DFT results

| compound | symmetry | system | observed | method | remark | calculated band gap E<sub>g</sub> [eV] |
|---|---|---|---|---|---|---|
| SbScO<sub>3</sub> | R3m, no. 160 | - | - | PBEsol | - | 3.29 |
| BTe | Fmm2, no. 42 | - | - | rVV10 | - | 1.21 |
| TeSeO<sub>4</sub> | Ima2, no. 46 | (100) biaxial strain, ε = -1.5% | - | DD-r2SCANH | - | 4.68 |
| MoNSeO7 | P-1 | - | - | r2SCAN+rVV10 | - | 2.31 |
| rubidium silver osmium bromide (RbAg<sub>2</sub>OsBr<sub>8</sub>) | P-1, no. 2 | - | - | r2SCAN+rVV10 | - | 0.00 |
| Sr-Mg-Zn compound Sr<sub>4</sub>Mg<sub>3</sub>Zn<sub>2</sub> | - | (110)-oriented film, ca. 8 Å thick, in the ordered crystal's own setting, outermost Zn sites occupied by In | - | mBEEF | - | 0.00 |
| thallium(I) orthovanadate | I-43m, no. 217 | - | - | DD-r2SCANH with spin-orbit coupling | - | 3.27 |
| Ca3P2 | Ia-3 | - | - | HSE06 | - | 2.58 |
| NiPu2ZrS5 | Cmc21 | - | - | HSE06 | - | 0.26 |
| In<sub>2</sub>AlGaN<sub>3</sub>As | Pm, no. 6 | - | - | r2SCAN-L | - | 0.00 |
| Zr7PtSi8 | Cm | - | - | vdW-DF2 | - | 0.00 |
| AlSiO<sub>3</sub> | P-31m, no. 162 | - | - | r2SCAN | - | 5.89 |
| strontium niobium vanadium oxide (Sr<sub>3</sub>NbV<sub>2</sub>O<sub>9</sub>) | P2, no. 3 | - | - | r2SCAN+U | - | 0.88 |
| indium aluminum phosphide (In<sub>7</sub>AlP<sub>8</sub>) | F-43m, no. 216 | - | - | r2SCAN+rVV10 | - | 1.35 |
| Nb-Ru-Al compound Nb<sub>3</sub>Ru<sub>4</sub>Al | P4/mmm, no. 123 | - | - | HSE06 | - | 0.00 |
| RbPtO<sub>6</sub>Cl | P312, no. 149 | uniaxially strained by +0.5% along [0001] | - | HSE06 | - | 3.27 |
| silver cadmium iridium hydride (AgCdIrH<sub>6</sub>) | F-43m, no. 216 | - | - | PBEsol | - | 2.14 |
| CdGeN2 | I-42d | - | - | DD-r2SCANH with spin-orbit coupling | - | 2.29 |
| barium phosphide (BaP<sub>3</sub>) | C2/m, no. 12 | biaxially strained by +3% in the (100) plane, cell otherwise fixed | - | PBEsol | - | 0.43 |
| barium neodymium ruthenium oxide (Ba<sub>2</sub>NdRuO<sub>6</sub>) | C2/m, no. 12 | - | - | r2SCAN | 4f levels left out | 1.07 |
| silver scandium tin selenide (AgScSnSe<sub>4</sub>) | Imma, no. 74 | - | - | HSE06 | - | 0.21 |
| BaSiGe | P2<sub>1</sub>3, no. 198 | - | - | sX-LDA | - | 0.15 |
| cadmium metagermanate | C2/c, no. 15 | - | - | HSE06 | - | 3.32 |
| LiAuSe | Cmcm | - | - | HSE06 | - | 1.70 |
| BaYCuCoO<sub>5</sub> | P4mm, no. 99 | - | - | HSE06 | - | 2.48 |
| copper zirconium nitride (CuZr<sub>3</sub>N<sub>4</sub>) | I4/mmm, no. 139 | - | - | r2SCAN+D3(BJ)+SOC | - | 0.00 |
| diyttrium tritelluride | Fddd, no. 70 | - | - | HSE06 | - | 1.17 |
| NaLiSeO4 | F-43m | - | - | DSH | - | 8.56 |
| zirconium dodecaboride | Fm-3m, no. 225 | (111) biaxial strain, ε = +2.4% | unstrained ZrB12 (Fm-3m): band gap = 0 eV (a metal, no gap) | LDA | - | 0.00 |
| bismuth cadmium iridium oxide (BiCdIrO<sub>6</sub>) | P-31c, no. 163 | - | - | r2SCAN | - | 0.38 |
| rock-salt CdS | Fm-3m | +1.5% uniaxial strain along [001] | unstrained CdS (phase not stated): band gap = 2.4 eV (bulk macrocrystals) | DD-RSH-CAM | - | 1.47 |
| magnesium hafnium nitride (MgHfN<sub>2</sub>) | I4<sub>1</sub>/amd, no. 141 | - | - | HSE06 | - | 1.78 |